Formula & Symmetry & Method & Result \\
\hline
CH$_2$N$_6$O$_2$ & P$\bar{1}$ & r²SCAN+rVV10 & elastic tensor component C$_{11}$ 39.3 GPa; elastic tensor component C$_{12}$ 13.0 GPa; elastic tensor component C$_{13}$ 9.6 GPa; elastic tensor component C$_{22}$ 19.9 GPa; elastic tensor component C$_{23}$ 11.2 GPa; elastic tensor component C$_{33}$ 20.8 GPa \\
tetragonal GeO$_2$(110) with a rhombohedral MoS$_2$(0001) overlayer & - & r²SCAN+rVV10 & work of separation (WoS) 0.355 J/m2; minimum distance across the interface d$_{min}$ 3.03 Å; interfacial dipole energy -0.116 eV \\